Computed values

Compound & Symmetry & System & Method & Remark & Result \\
\hline
AsCl$_{6}$MnRb & P312 & - & r2SCAN+U+rVV10 & - & energy above the ground-state hull 63 meV per atom; density 2.68 g/cm^3 \\
ordered ZnSe$_{0.75}$S$_{0.25}$ & P$\bar{4}$3m & interstitial Se & r2SCAN with HSE06 band edges & - & N$_{unpaired}$ (q = +2) 0.00; N$_{unpaired}$ (q = +1) 1; N$_{unpaired}$ (q = 0) 0.00 \\
PZT 75/25 & P1 & Pb-on-Zr antisite defect, site 1a at 0.64 0.69 0.88, in the growth that favours it most & r2SCAN with HSE06 band edges & - & charge-state -1 formation energy (E$_{F}$ at the VB maximum) 3.27 eV; charge-state -2 formation energy (E$_{F}$ at the VB maximum) 5.13 eV \\
Y4GeSbSe2 & P2/m & - & r2SCAN+rVV10 & - & closest Y–Ge contact distance 2.87 Å; closest Y–Se contact distance 2.92 Å; closest Y–Sb contact distance 2.99 Å \\
Mg$_{3}$O$_{6}$W & P2$_{1}$/c & - & HSE06 hybrid DFT & - & calculated energy gap 4.7 eV \\
Bi$_{2}$GaO$_{6}$Sc & P2$_{1}$/c & - & r2SCAN meta-GGA & - & elastic stiffness C11 269 GPa; elastic stiffness C12 139 GPa; elastic stiffness C13 133 GPa; elastic stiffness C22 252 GPa; elastic stiffness C23 127 GPa; elastic stiffness C33 268 GPa \\
Ba$_{2}$CaPt$_{9}$ & R$\bar{3}$m & - & r2SCAN meta-GGA & - & density of states at the Fermi energy 0.61 per eV per atom \\
Sr2Ir2O7 & Fd-3m & - & r2SCAN meta-GGA & - & Fermi-level DOS including spin-orbit effects 0.39 per eV per atom \\
La$_{8}$As$_{2}$Te$_{4}$SeS & C2/m & - & PET-OMat-S (machine-learned potential) & - & bulk modulus K 59 GPa \\
silver zinc phosphate & P2$_{1}$/c & N atom occupying an O lattice site, site 4e at 0.48 0.54 0.72, in the growth that favours it most & r2SCAN with HSE06 band edges & - & formation energy ΔE$_{f}$ with the Fermi level at the center of the bandgap 3.98 eV \\
barium yttrium tantalate & I4/m & N atom occupying an O lattice site, site 4e at 0 0 0.26 & r2SCAN with HSE06 band edges & - & zero-phonon transition energy for electron capture by the q = 0 defect 3.07 eV; d$_{FC}$ (electron capture, initial charge state 0) 1.31 eV; average phonon energy for electron capture in charge state 0 47 meV; Huang–Rhys factor S (lower bound, electron capture, q = 0) 27.7; emission peak energy for radiative electron capture in charge state 0 1.76 eV \\
YPd3Al2 & P63/mmc & - & r2SCAN meta-GGA & - & electronic density of states near the Fermi level (within about 0.4 eV) 0.417 states/eV per atom \\
AsCuPd$_{2}$ & Fm$\bar{3}$m & - & r2SCAN meta-GGA & - & density of states at the Fermi energy 0.38 per eV per atom \\
CdP$_{4}$Si$_{2}$Zn & I$\bar{4}$ & As atom occupying a Si lattice site, site 2b at 0 0 0.5 & r2SCAN with HSE06 band edges & - & PL FWHM (300 K, hole capture, initial charge 0) 0.28 eV \\
Ruddlesden-Popper Ba2SnO4 & I4/mmm & K on Ba's site, in the growth that favours it most & r2SCAN with HSE06 band edges & further charges may be stable & charge-state +1 formation energy (E$_{F}$ at the VB maximum) 1.20 eV; charge-state 0 formation energy (E$_{F}$ at the VB maximum) 1.18 eV; charge-state -1 formation energy (E$_{F}$ at the VB maximum) 2.06 eV \\
Ag2MgSiTe4 & I-42m & neutral Mg vacancy, Mg-rich & r2SCAN+rVV10 & - & formation energy of the unrelaxed defect 3.15 eV \\
ZrRu3B2 & P6/mmm & - & r2SCAN meta-GGA & - & N_4d(E$_{F}$) of Zr in states/(eV·Zr atom) 0.75; N_4d(E$_{F}$) of Ru in states/(eV·Ru atom) 1.17; N_2p(E$_{F}$) of B in states/(eV·B atom) 0.14 \\
FO$_{2}$W & C2/c & - & r2SCAN+U & - & density of states effective mass for electrons 1.4 m_e; effective density of states for electrons at T = 300 K 4.1e+19 cm⁻³; spacing of the two lowest conduction bands in the spin channel of the CBM 0.66 eV; m$_{h}$* 0.62 m_e; hole DOS effective mass 11 m_e; N$_{V}$ (300 K) 8.9e+20 cm⁻³ \\
C$_{4}$OZr$_{5}$ & Immm & - & r2SCAN meta-GGA & - & density of states at the Fermi energy 0.20 per eV per atom \\
AsCa$_{6}$PSb$_{2}$ & P2$_{1}$/c & missing As atom & r2SCAN+rVV10 with HSE06 band edges & - & N$_{unpaired}$ (q = +2) 1; N$_{unpaired}$ (q = +1) 0.00; N$_{unpaired}$ (q = 0) 1 \\
Bi$_{3}$Gd$_{5}$ & Pnma & - & r2SCAN+rVV10 & - & density of states at the Fermi energy 0.32 per eV per atom \\
Mo$_{2}$Pt$_{2}$Ta$_{3}$Ti & I4mm & - & PET-OMAD-S (machine-learned potential) & doubtful: the cell and its end members may not have kept one structure & ΔE$_{mix}$ vs. P4/mmm Ti$_{2}$MoPt and P4/mmm Ta$_{2}$MoPt -10.66 meV per atom \\
AsBiPd$_{4}$ & P2$_{1}$/m & - & r2SCAN meta-GGA & - & optical absorption per unit volume of a small spherical particle in water between 400 and 700 nm 18 μm²/μm³; optical absorption per unit volume of a small spherical particle in water between 700 and 1350 nm 5.2 μm²/μm³ \\
GeSi$_{13}$ & P1 & neutral missing Si atom (site 3 of 7), 42-atom cell, Ge-rich & HSE06 hybrid DFT & doubtful: it includes the strain energy of another functional's geometry & E$_{form}$ 4.3 eV \\
Sn2TeS6 & P-31m & - & HSE06 hybrid DFT & - & calculated energy gap 1.4 eV \\
AlK$_{2}$LiP$_{2}$ & Ibam & holes & r2SCAN + spin-orbit coupling & - & 600 K Seebeck coefficient when doped to 1e+18 carriers per cubic centimeter 682 μV K⁻¹; 600 K Seebeck coefficient when doped to 1e+19 carriers per cubic centimeter 484 μV K⁻¹; 600 K Seebeck coefficient when doped to 1e+20 carriers per cubic centimeter 286 μV K⁻¹; 600 K Seebeck coefficient when doped to 1e+21 carriers per cubic centimeter 106 μV K⁻¹ \\
AlAsIn$_{3}$P$_{3}$ & Amm2 & -2.4% biaxial strain in the (010) plane & r2SCAN meta-GGA & - & ΔE vs. the undeformed cell 12.74 meV per atom; mean in-plane stress (negative in compression) -3.445 GPa \\
NbO$_{5}$W & P$\bar{1}$ & (1$\bar{1}$1) surface & r2SCAN+U & - & specific surface energy 1.2 J m-2 \\
CoCrGaO$_{4}$ & P4$_{1}$22 & - & r2SCAN+U & - & energy separation to the next valence band of the same spin 0.00 eV \\
FNa$_{5}$Nd$_{4}$O$_{16}$Si$_{4}$ & I$\bar{4}$ & - & r2SCAN meta-GGA & - & F 2p electron count per atom (filled states) 5.6; fluorine 2p band centre (filled states only, valence band top at zero) -3.19 eV \\
amorphous Sn65Al26Mg9 oxide & - & - & r2SCAN+rVV10 & a learned potential made the glass & Cahill-Pohl minimum thermal conductivity at 300 K 1.1 W/mK; κ$_{min}$ (Cahill-Pohl, high-T limit) 1.3 W/mK; longitudinal wave velocity 5.85 km/s; transverse sound velocity v$_{t}$ 3.11 km/s \\
ordered Cd$_{0.2}$Zn$_{0.8}$Te & P3m1 & - & PET-OMat-S (machine-learned potential) & - & Hill-averaged shear modulus G$_{H}$ 18.92 GPa; modulus of elasticity (Hill average) 49.17 GPa; C$_{11}$ 66.44 GPa; C$_{12}$ 31.62 GPa; C$_{13}$ 22.25 GPa; C$_{33}$ 82.83 GPa \\